Cu3POSe3 in Cm, Cr on Cu's site, site 4b at 0.17 0.28 0.59, in the growth that favours it most by r2SCAN with HSE06 band edges -> formation energy (charge +2, Fermi level at VBM) 3.98 eV, formation energy (charge +1, Fermi level at VBM) 3.23 eV, formation energy (charge 0, Fermi level at VBM) 3.84 eV, formation energy (charge -1, Fermi level at VBM) 5.12 eV, formation energy (charge -2, Fermi level at VBM) 6.59 eV, formation energy (charge -3, Fermi level at VBM) 8.28 eV
Ca4AlSn3 in I4/mcm by r2SCAN -> DOS at E<sub>F</sub> with SOC 0.12 per eV per atom
(100) AcAs<sub>2</sub>Ni<sub>2</sub> surface in Pnma, #62, nonmagnetic calculation by PBEsol -> electron work function 4.38 eV
Rh<sub>2</sub>Th in P6<sub>3</sub>/mmc, #194, hole transport by r2SCAN + SOC (remark: The undoped crystal's own electrons and holes change the coefficient by 10 μV/K or more up to 10²¹ per cm³ at 300 K, up to 10²¹ at 600 K and up to 10²¹ at 900 K, and the second set's often at heavier doping and lower temperature too. Those values, of which some even have their sign reversed, hang on the overlap, and on giving electrons and holes the same relaxation time. HSE06 gives these bands no gap) -> thermoelectric power at room temperature and a carrier density of 1e+18 cm⁻³ -5 μV K⁻¹, thermoelectric power at room temperature and a carrier density of 1e+19 cm⁻³ -5 μV K⁻¹, thermoelectric power at room temperature and a carrier density of 1e+20 cm⁻³ -4 μV K⁻¹, thermoelectric power at room temperature and a carrier density of 1e+21 cm⁻³ 10 μV K⁻¹
BaAu2(SO4)4 in C2/m by r2SCAN -> minimum S–O interatomic distance 1.44 angstrom, minimum Au–O interatomic distance 2.00 angstrom, minimum Ba–O interatomic distance 2.72 angstrom
Au<sub>3</sub>Bi<sub>4</sub>O<sub>12</sub> in Im-3, #204 by r2SCAN -> V<sub>zz</sub> at the Bi nucleus 8.55 ×10²¹ V/m², EFG asymmetry parameter η at the Bi site 0.00, magnitude of the Bi quadrupole coupling constant 87.2 MHz, highest-frequency Bi NQR line 14.5 MHz, V<sub>zz</sub> at the O nucleus -14.4 ×10²¹ V/m², EFG asymmetry parameter η at the O site 0.25
HfSiZr in P-62m, #189 by r2SCAN -> bulk modulus 139 GPa
Se<sub>4</sub>Sn<sub>2</sub>TaTe<sub>2</sub> in C2/m, #12 by HSE06 -> DOS near E<sub>F</sub> (about ±0.4 eV) 0.277 states/eV per atom
Br<sub>5</sub>CuK<sub>2</sub> in I4mm, #107 by r2SCAN+rVV10 shifted to the HSE06 gap -> computed onset energy in excess of the band gap E<sub>g</sub> 0.03 eV, direct absorption onset at α = 10 μm⁻¹ 0.88 eV, absorption coefficient at 589 nm from direct transitions 32 per μm, η<sub>max</sub> of an ideal 0.5 μm thick solar cell (direct transitions only) 24.6 %
Pu<sub>2</sub>S<sub>6</sub>Tl<sub>3</sub>Y in C2/m, #12 by r2SCAN+rVV10 -> total magnetic moment per atom 0.00 μB per atom
Na(110) on WC-ended W2C(110) (ζ-Fe2N structure) by r2SCAN+rVV10 -> interfacial cleavage energy 1.58 J m⁻², adhesion work (no more than twice the surface energy of the metal) 0.526 J m⁻², wetting angle θ 0 degrees, equilibrium interface separation d<sub>eq</sub> 1.69 angstrom
Al<sub>4</sub>Ge<sub>2</sub>IrY in R-3m, #166 by r2SCAN -> free-carrier plasma energy without interband screening 3.75 eV, lowest unscreened intraband plasma energy over electric-field directions 2.96 eV, lowest bulk plasmon energy 16.59 eV, total solar absorptance of an opaque surface 49 %, visible light transmittance of a 10 nm film 18 %, energy width ΔE of the hyperbolic window 0.00 eV